* HfIrCu (space group Cmcm): r²SCAN conventional cell volume (Z = 4) 192.0 Å³, volume per atom 16.00 Å³
* Cu₂SbPS₈ (space group C2): PBEsol+D3(BJ) unit cell volume 512.8 Å³, number of atoms in the cell 24
* K₂W₃O₉ (space group P3̄m1): MACE-MPA-0 (machine-learned potential) unit cell volume 188.7 Å³, number of atoms in the cell 14
* PbSnO₂ (space group P4mm): LDA unit cell volume (Z = 1) 70.13 Å³
* Mo₃Co (space group Pm3̄n): SevenNet-0 (machine-learned potential) unit cell volume (Z = 2) 118.5 Å³
* Pd₈Al (space group I4/mmm): EAM (force field) unit cell volume 268.5 Å³, number of atoms in the cell 18
* HoNi₅As₃ (space group Cmcm): GGA-PBE volume of the unit cell 524.9 Å³, number of formula units Z 4
* RbLiThS₃ (space group Cmcm): r2SCAN+rVV10 unit cell volume 635.3 Å³, number of atoms in the cell 24, volume per atom 26.47 Å³
* Al3N2P (space group P3m1): GGA-PBE unit cell volume 81.05 Å³, number of formula units Z 1, volume per atom 13.51 Å³
* copper(I) borate (space group R32): r2SCAN+rVV10 conventional cell volume (hexagonal axes) 211.3 Å³, number of atoms in the cell 21
* HgPb2Sn2Te5 (space group R3m): GGA-PBEsol unit-cell volume (hexagonal axes) 934.1 Å³, number of atoms in the cell 30
* ScPdAs (space group P4/nmm): r2SCAN+rVV10 volume of the conventional unit cell 103.3 Å³, number of atoms in the cell 6
* NiMn₇(PO₄)₁₂ (space group P1): r2SCAN+U unit cell volume 773.8 Å³, number of atoms in the cell 68
* Sc₄GeO₈ (space group C2/m): r²SCAN cell volume (26 atoms) 310.2 Å³, volume per atom 11.93 Å³
* CaMgLaWO₆ (space group Cm): HSE unit-cell volume 267.8 Å³, number of formula units Z 2, volume per atom 13.39 Å³
* chromium tetraphosphide (space group C2/c): rVV10 volume of the conventional unit cell 312.0 Å³, number of atoms in the cell 20, volume per atom 15.60 Å³
* CaY3Te3I2 (space group R3m): r2SCAN+rVV10 volume of the unit cell (hexagonal axes, 27 atoms) 871.6 Å³
* Ta₃Co₄Ge₄ (space group Immm): PET-OMat-S (machine-learned potential) unit cell volume (22 atoms) 307.1 Å³
* SrMg₂Cu₂ (space group I4/mmm): HSE conventional cell volume 228.8 Å³, number of formula units Z 2
* AgPbAlTe₃ (space group Cm): HSE unit cell volume 419.6 Å³, number of formula units Z 2
* Ba₃Ag₂P₄ (space group C2/m): r2SCAN+rVV10 unit cell volume 448.7 Å³, number of formula units Z 2
* Cs(OF₂)(PF₆) (space group P1̄): r2SCAN+rVV10 cell volume (Z = 2) 330.9 Å³
* SrCuO₄ (space group P1̄): HSE conventional cell volume (Z = 2) 158.3 Å³
* silver gallium selenide (space group C2): SevenNet-0 (machine-learned potential) volume of the unit cell 206.1 Å³, number of formula units Z 2